Simulation summary

We ran r²SCAN+U+rVV10 shifted to the HSE06 gap on AsBr8Co2Cs (space group R-3) and found that its n_o(589 nm) is 2.24 and its index of refraction along c at a wavelength of 589 nm is 2.26.
When CrFe2Pt (space group P4/mmm) is calculated with DFT-r2SCAN, the C_abs/V of a small sphere in water (400–700 nm) is 8.8 μm²/μm³ and the C_abs/V of a small sphere in water (700–1350 nm) is 2.2 μm²/μm³.
When CeRb3Sc3Se8 (space group R-3m) is calculated with r²SCAN+rVV10, the principal component of the electric field gradient at the scandium site is -0.34 ×10²¹ V/m², the η of the EFG at Sc is 0.90, the Sc quadrupolar coupling magnitude is 1.81 MHz and the highest Sc NQR frequency is 0.355 MHz.
We ran r²SCAN+rVV10 with HSE06 band edges on an As-on-Se substitution in Cu2MoSe4 (space group P-42m) (in the growth that favours it most) and found that its E_form at the VBM (q = +1) is 1.14 eV, its E_form at the VBM (q = 0) is 1.28 eV and its E_form at the VBM (q = -1) is 2.16 eV.
We ran r²SCAN+U+rVV10 shifted to the HSE06 gap on Tl2VBr4 (space group Pbam) and found that its calculated optical absorption onset relative to E_g is 0.93 eV, its absorption threshold for vertical transitions at α = 10 μm⁻¹ is 4.25 eV, its direct absorption coefficient at 589 nm is 0.00 per μm and its photovoltaic efficiency limit of a 0.5 μm film from direct optical transitions is 5.8 %.
We ran DFT-PBEsol on AsKO6Zr2 (space group Amm2) (at 6 GPa) and found that its calculated min. direct gap is 3.648 eV.
We ran DFT (LDA) on NiPdRh4Zn6 (space group I4/mmm) (remark: doubtful: it includes the strain energy of another functional's geometry) and found that its E_f is -0.39 eV/atom.
When Al2AsBi (space group I-42d) is calculated with r²SCAN with spin–orbit coupling (remark: The undoped crystal's own electrons and holes change the coefficient by 10 μV/K or more up to 10¹⁸ per cm³ at 900 K, and the second set's often at heavier doping and lower temperature too. Those values hang on the gap, and on giving electrons and holes the same relaxation time. r2SCAN usually makes a gap too narrow. HSE06 gives these bands a gap of 1.08 eV), the thermopower S (undoped, a direction, 600 K) is -362 μV K⁻¹, the thermopower S (undoped, a direction, 900 K) is -259 μV K⁻¹, the undoped thermopower at 600 K with ∇T along c is -70 μV K⁻¹ and the undoped thermopower at 900 K with ∇T along c is -44 μV K⁻¹.
When an As-on-Si substitution in a-HfSiO4 (mean over sites, Fermi level at the valence band's top, against black As and Si) is calculated with DFT-r2SCAN (remark: the same calculation in HSE06 failed its lab check; a learned potential made the glass), the defect formation energy E_f in the +1 charge state is 3.56 eV, the defect formation energy E_f in the 0 charge state is 6.26 eV and the defect formation energy E_f in the -1 charge state is 7.41 eV.
When P63/mmc SrIn2P2(0001) on P-3m1 Ge2Sb2Te5(0001) is calculated with r²SCAN+rVV10, the W_sep is 1.01 J/m2, the shortest distance across the interface is 3.28 Å and the interface dipole potential step ΔV is -0.0240 eV.
We ran r²SCAN+rVV10 with HSE06 band edges on Cmc21 Si2N2O(110) on P63mc AlN(11-20) and found that its barrier height for holes going from Si2N2O to AlN is -0.85 eV and its barrier height for electrons going from AlN to Si2N2O is 0.16 eV.
When Ni7Rh (space group Fm-3m) is calculated with DFT-r2SCAN, the avg. Bader charge (Ni) is 0.05 e and the avg. Bader charge (Rh) is -0.37 e.
When CaTe3Tl4 (space group I4/mcm) is calculated with r²SCAN+rVV10, the total magnetic moment per atom is 0.00 μB per atom.
When CrRhGa2 (space group Fm-3m) is calculated with DFT-r2SCAN, the E_f is -0.41 eV/atom.
When Ba2Bi2Sn (space group Cmc21) is calculated with DFT (LDA) (remark: doubtful: it includes the strain energy of another functional's geometry), the E_f is -0.79 eV/atom.
When Ag2CaGa2 (space group I4/mmm) is calculated with DFT-r2SCAN, the Ca 3d projected DOS at the Fermi level (states/eV per Ca atom) is 0.51, the Ag 4d projected DOS at the Fermi level (states/eV per Ag atom) is 0.082, the Ga 4s projected DOS at the Fermi level (states/eV per Ga atom) is 0.057 and the Ga 4p projected DOS at the Fermi level (states/eV per Ga atom) is 0.69.
We ran r²SCAN+U on FeLa2MnO6 (space group C2/m) and found that its total magnetic moment per atom is 0.00 μB per atom.
We ran DFT-r2SCAN on F5HgKRb2 (space group Immm) and found that its ΔE(VB1–VB2) is 0.32 eV.
We ran r²SCAN+rVV10 on Br2Yb (space group Pnnm) and found that its distance to the convex hull is 16 meV per atom, its cohesive energy per atom is 3.90 eV/atom, its D_calc is 5.81 g/cc and its ΔE_f with SOC is -2.120 eV/atom.
When C4Ca3KO12 (space group R32) is calculated with DFT-r2SCAN, the closest C–O contact distance is 1.27 Å, the closest Ca–O contact distance is 2.29 Å and the closest K–O contact distance is 2.72 Å.
When ordered LaTe0.5Se0.25S0.25 (space group P2/m) is calculated with HSEsol, the electronic DOS in a window of about ±0.4 eV centered on the Fermi energy is 0.359 states/eV per atom.
We ran rev-vdW-DF2 on Ag3La2Pt4Zn (space group C222) (+1% biaxial strain in the (100) plane) and found that its electronic DOS in a window of about ±0.2 eV centered on the Fermi energy is 0.368 states/eV per atom.
We ran DFT-PBEsol on Sc3In3GaN7 (space group R3m) (+1% biaxial strain in the (0001) plane, other dimensions held) and found that its energy relative to the unstrained structure is 3.494 meV per atom and its mean in-plane stress σ_∥ (positive = tensile) is 4.760 GPa.
When AuGaGe (space group P63mc) is calculated with DFT-r2SCAN, the electron occupation of the 5d subshell per gold atom is 9.6, the centroid of the occupied Au 5d PDOS (E_F = 0) is -5.53 eV, the electron occupation of the 4s subshell per gallium atom is 1.2, the centroid of the occupied Ga 4s PDOS (E_F = 0) is -7.19 eV, the electron occupation of the 4p subshell per gallium atom is 2.1 and the centroid of the occupied Ga 4p PDOS (E_F = 0) is -4.53 eV.